Simulation summary

r2SCAN+rVV10 gives terlinguaite (Hg$_2$OCl) an energy above hull of 52 meV/atom, a cohesive energy of 1.96 eV/atom, a density of 8.48 g/cm³ and a formation energy with spin-orbit coupling of -0.547 eV/atom. As measured, it has a density of 9.31 g/cm³ (terlinguaite, X-ray). r2SCAN+U gives triclinic MgV$_5$O$_{10}$ (magnesium vanadium oxide) [#1] a bulk over shear modulus of 2.39, a longitudinal sound speed of 7.59 km/s, a transverse sound speed of 3.93 km/s, a mean sound speed of 4.40 km/s, a Debye temperature of 589 K and a minimum lattice thermal conductivity of 1.7 W/(m K). rMS-RPBEl gives monoclinic Cs$_3$Tl$_2$GaO$_6$ (cesium thallium gallium oxide) [#12] a volume of 17.8 Å³ per atom. r2SCAN+U predicts that triclinic LiV$_4$O$_{10}$ (lithium vanadium oxide) [#1] has a density of 2.93 g/cm³ and an energy above competing phases of 50 meV/atom. r2SCAN+rVV10 gives monoclinic Li$_3$PmTm$_2$Te$_6$ (lithium promethium thulium telluride) [#12] an electron density of states mass of 1.1 m_e, an effective density of conduction states at 300 K of 2.8e+19 per cm³, a distance to the next conduction band of 0.38 eV, a hole mass of 0.58 m_e, a hole density of states mass of 1.6 m_e and an effective density of valence states at 300 K of 5.2e+19 per cm³. r2SCAN gives tetragonal NiRh$_5$Zn$_4$ intermetallic [#123] a nearest neighbours (Ni–Rh) of 2.54 Å and a nearest neighbours (Rh–Zn) of 2.57 Å. HSE06 + SOC gives electrons in Ag2CdSiO4 [I-4] a highest power factor over relaxation time (300 K) of 2.4 ×10¹⁰ W/(m K² s), a highest power factor over relaxation time (600 K) of 6.8 ×10¹⁰ W/(m K² s) and a highest power factor over relaxation time (900 K) of 12 ×10¹⁰ W/(m K² s). r2SCAN predicts that tetragonal YVSi (yttrium vanadium silicide) [#129] has a states at the Fermi level per eV per atom of its element (Y 4d) of 0.38, a states at the Fermi level per eV per atom of its element (V 3d) of 0.74 and a states at the Fermi level per eV per atom of its element (Si 3p) of 0.058. r2SCAN gives tetragonal AgFeP (silver iron phosphide) [#129] (at 1.5 gigapascals) a theoretical band gap of 0.00 eV. r2SCAN+U predicts that Sr2NiTiO6 [Fm-3m] has a formation energy of -2.60 eV per atom. r2SCAN gives the SiGe (110)/YS interface an interface energy of 0.61 J/m². r2SCAN predicts that a (1 1 1) slab of monoclinic Y$_2$ScCrS$_6$ (yttrium scandium chromium sulfide) [#14] (S-terminated, with 3 S beneath, from the bulk band edges) has a surface ionization energy of 6.32 eV.